[r2SCAN+rVV10] Cd3Zn2Cl10 (R-3m): cell volume V (hexagonal axes) = 1311 Å³, number of formula units Z = 3
[DFT (r2SCAN)] HfZrO4 (P-4m2): cell volume V = 66.61 Å³, number of atoms in the cell = 6
[PET-OMAD-S (machine-learned potential)] Li4Zn4As3P (P-43m): cell volume V = 197.8 Å³, number of atoms in the cell = 12
[r2SCAN+rVV10] PdC6 (P6/mmm): cell volume V (Z = 1) = 67.49 Å³
[DFT (r2SCAN)] Zr2Ni3 (Cmcm): cell volume V (20 atoms) = 300.0 Å³, volume per atom = 15.00 Å³
[SCAN] rock salt LaTe: cell volume V (Z = 4) = 271.7 Å³
[AM05] Ca2Mg3Zn (R-3m): cell volume V (hexagonal axes) = 454.2 Å³, number of formula units Z = 3
[MACE-MPA-0 (machine-learned potential)] Hf2ZnAl (Pmmm): cell volume V (Z = 1) = 73.36 Å³
[r2SCAN+U] Tb2CuO4 (Cmce): cell volume V (Z = 4) = 353.6 Å³, volume per atom = 12.63 Å³
[DFT (PBEsol)] Sc2Hf3ZrAl6 (Imm2): cell volume V = 444.4 Å³, number of formula units Z = 2
[MACE-MPA-0 (machine-learned potential)] VNiSi (Pnma): cell volume V (Z = 4) = 146.0 Å³
[r2SCAN+rVV10] Cs9MgAs8Cl7 (P-42m): cell volume V = 1017 Å³, number of atoms in the cell = 25
[DFT (LDA)] GaAlP2 (P3m1): cell volume V = 79.07 Å³, number of formula units Z = 1, volume per atom = 19.77 Å³
[DFT (PBE)] PrTaO4 (C2/c): cell volume V (Z = 4) = 332.9 Å³
[DFT (r2SCAN)] CuIrNiAl (Pmmm): cell volume V = 49.39 Å³, number of formula units Z = 1
[DFT (LDA)] BaRhCoSn2 (P4/nmm): cell volume V = 212.3 Å³, number of formula units Z = 2
[DFT (r2SCAN)] Ca3Ge3Si (C2/m): cell volume V (28 atoms) = 644.3 Å³
[r2SCAN+rVV10] ScCr3Te6 (P-31c): cell volume V = 532.0 Å³, number of formula units Z = 2, volume per atom = 26.60 Å³
[DFT (PBEsol)] SmCuO3 (Pm-3m): cell volume V = 53.57 Å³, number of atoms in the cell = 5
[DFT (PBE)] NaTe2O6 (Fd-3m): cell volume V (72 atoms) = 1148 Å³, volume per atom = 15.94 Å³
[DFT (r2SCAN)] Mn3AlAs3 (C2221): cell volume V (140 atoms) = 2953 Å³
[DFT (r2SCAN)] Eu2Ir3Pt (R-3m): cell volume V (hexagonal axes) = 335.4 Å³, number of formula units Z = 3
[DFT (r2SCAN)] KZr4Se5 (P63/mmc): cell volume V (Z = 2) = 438.0 Å³
[DFT (PBEsol)] AgCuGa (P3m1): cell volume V (Z = 1) = 44.10 Å³, volume per atom = 14.70 Å³
[DFT (r2SCAN)] Li2TlBi3F16 (P2): cell volume V (22 atoms) = 298.3 Å³, volume per atom = 13.56 Å³
[DFT (PBEsol)] MgZnTe2 (P3m1): cell volume V = 367.5 Å³, number of atoms in the cell = 12
[DFT (r2SCAN)] Li4MgZn12Al12 (I-43m): cell volume V (Z = 2) = 887.4 Å³
[PBE+D3] NbNi3 (Pmmn): cell volume V = 95.84 Å³, number of formula units Z = 2, volume per atom = 11.98 Å³
[optB86b-vdW] SrPdSn2Si (I4mm): cell volume V (Z = 2) = 234.9 Å³
[MACE-MPA-0 (machine-learned potential)] ScAsTe (Pnma): cell volume V (Z = 4) = 272.7 Å³
[DFT (r2SCAN)] K2HSeI (P21/m): cell volume V = 332.8 Å³, number of atoms in the cell = 10
[DFT (r2SCAN)] Co47NiGa16 (Fmm2): cell volume V = 2926 Å³, number of formula units Z = 4, volume per atom = 11.43 Å³